calcium magnesium silicide (CaMgSi) [P4/nmm]
functional: r2SCAN meta-GGA
unit-cell volume: 139.7 Å³
number of atoms in the cell: 6

antifluorite beryllium carbide
functional: DFT (PBEsol)
volume of the conventional unit cell (Z = 4): 80.10 Å³

Sc4CTeS [Imma]
functional: DFT (PBEsol)
volume of the unit cell (Z = 4): 603.3 Å³

KHo2CuSe4 [Cmcm]
functional: r2SCAN+rVV10
volume of the unit cell: 795.2 Å³
number of atoms in the cell: 32
volume per atom: 24.85 Å³

CaMgGe [P4/nmm]
functional: HSE06 hybrid DFT
unit cell volume (Z = 2): 142.9 Å³

Ca2SeH2 [P-3m1]
functional: r2SCAN+D4
unit cell volume (Z = 1): 92.69 Å³

gallium antimonide (GaSb)
functional: DFT (PBE)
cell volume (Z = 4): 239.8 Å³
volume per atom: 29.97 Å³

Nb3Al2 [P4/mbm]
functional: DFT (PBEsol)
cell volume V: 168.0 Å³
number of atoms in the cell: 10

Ba6MgZnSe8 [R32]
functional: MACE-MPA-0 (machine-learned potential)
unit-cell volume (hexagonal axes): 1621 Å³
number of atoms in the cell: 48

DyFe2O6 [P-31m]
functional: r2SCAN meta-GGA
volume of the unit cell (9 atoms): 99.34 Å³

CaAl12Si4O27 [P-3]
functional: r2SCAN+rVV10
unit-cell volume (Z = 1): 387.6 Å³

La2TiNbGe2 [P-4m2]
functional: HISS
conventional cell volume (Z = 1): 143.8 Å³